Calculated properties

## GaCr₅S₈ (Cm, monoclinic)
r2SCAN results
T_MFA: 182 K
spin wave (SW) bandwidth WSW: 51 meV

## BaNiReO₆ (C2, monoclinic)
r2SCAN+U results
T_MFA: 11 K
TCW: 11 K

## Ba₂Ti₆O₁₃ (C2/m, monoclinic)
r2SCAN results
T_MFA: 184 K
TCW: -90 K